Calculated properties

Compound  Space group  Method  Result
indium gallium sulfide InGaS2  No. 160  PBE+D3(BJ)  unit cell volume (hexagonal axes) 284.5 Å³; number of formula units Z 3
cubic GaN  -  DFT (LDA)  unit-cell volume (8 atoms) 92.04 Å³; volume per atom 11.51 Å³
Ti5ZnIn4  P4/mmm  DFT (r2SCAN)  unit-cell volume 183.4 Å³; number of atoms in the cell 10
NbTiMo4  Cmmm  SevenNet-l3i5 (machine-learned potential)  unit cell volume 195.9 Å³; number of formula units Z 2
lithium iron oxide Li2FeO3  No. 43  DFT (r2SCAN)  unit cell volume 801.6 Å³; number of atoms in the cell 96
RbI3  C2/m  rev-vdW-DF2  unit-cell volume 729.3 Å³; number of formula units Z 4; volume per atom 45.58 Å³
Al1 F1 Ge3 H1 K1 Mg6 O14  No. 1  DFT (r2SCAN)  conventional cell volume (Z = 1) 319.4 Å³
nickel antimonide Ni3Sb  No. 194  DFT-PBEsol  volume of the conventional unit cell (8 atoms) 99.45 Å³
strontium indium iodide SrIn2I4  No. 12  hybrid DFT (HSE06)  cell volume (Z = 2) 653.6 Å³; volume per atom 46.69 Å³
Cs2 Na1 O4 Sb1  No. 82  hybrid DFT (HSE06)  cell volume (Z = 2) 354.3 Å³
intermetallic Ru2InPb3  No. 69  GAM  conventional cell volume 603.7 Å³; number of formula units Z 4; volume per atom 25.15 Å³
HfSe2  Pnma  hybrid DFT (HSE06)  unit cell volume 248.1 Å³; number of atoms in the cell 12
intermetallic TaMnAl2  No. 123  DFT-PBEsol  volume of the conventional unit cell 57.75 Å³; number of formula units Z 1
zinc-blende SnC  -  DFT-PBEsol  conventional cell volume (8 atoms) 127.2 Å³
lithium thallium protactinium sulfide Li3TlPa4S12  No. 204  DFT (r2SCAN)  conventional cell volume (Z = 2) 974.8 Å³
Ga4NPAs2  I-4  DFT-PBEsol  cell volume V (Z = 2) 297.2 Å³
thorium selenide ThSe3  No. 11  rVV10  volume of the unit cell (Z = 2) 238.1 Å³
tantalum fluoride TaF5  No. 139  r²SCAN+rVV10  volume of the conventional unit cell 177.7 Å³; number of formula units Z 2
Ba2 Bi1 O6 Sb1  No. 12  DFT (r2SCAN)  unit cell volume (20 atoms) 314.4 Å³
palladium platinum sulfide Pd3PtS4  No. 69  DFT (r2SCAN)  volume of the conventional unit cell 601.6 Å³; number of atoms in the cell 32
Pt8SbP2  C2/m  DFT (LDA)  unit cell volume 342.9 Å³; number of formula units Z 2
Ag1 Cr1 F3 O3 V1  No. 62  r²SCAN+U  cell volume V 453.6 Å³; number of formula units Z 4; volume per atom 12.60 Å³
MoNi3As3  C2/m  r²SCAN+rVV10  unit cell volume (28 atoms) 390.6 Å³; volume per atom 13.95 Å³
NaPb5  P-421m  DFT (r2SCAN)  unit cell volume (Z = 2) 401.8 Å³